Calculated properties

When HfMoSn2S8 (C2/m) is calculated with MACE-MPA-0 (machine-learned potential), the volume of the conventional unit cell (Z = 2) is 552.6 Å³.
We ran OFR2 on V4AuAlSi2 (P-6m2, #187) and found that its cell volume V is 121.5 Å³ and its number of atoms in the cell is 8.
When iridium (Ir) is calculated with PW91, the unit-cell volume is 58.05 Å³ and the number of atoms in the cell is 4.
We ran rVV10 on AsP3Te6 (Pm) (remark: doubtful: the cells may differ in a second way, such as a distortion that only some of them made, so their differences needn't come from the stated change) and found that its conventional cell volume (10 atoms) is 287.1 Å³.